Simulation summary

SCAN+rVV10 gives AuCuSi [F-43m] a ΔH_f of -0.09 eV/atom.
r2SCAN predicts that half-Heusler ScPtSb [F-43m] (temperature: 300, grain: 50) has a c-axis lattice thermal conductivity at 300 K from the Boltzmann transport equation with r2SCAN of 12.23 W m⁻¹ K⁻¹ and a κ_L/κ_L,bulk for a grain size of 50 nm (r2SCAN, 300 K) of 41 %.
PBEsol with the coupling to phonons gives PrPdAl [P-62m] an electronic heat capacity coefficient γ_el of 6.92 mJ/(mol K²).
r²SCAN+U gives the (010) facet of Zn₃V₄(PO₄)₆ [P-1, triclinic] (terminated by O (out of VO₃), with VO₂ (out of VO₃) and P beneath) a displacement of surface oxygen atoms away from the middle of the slab of -0.18 Å.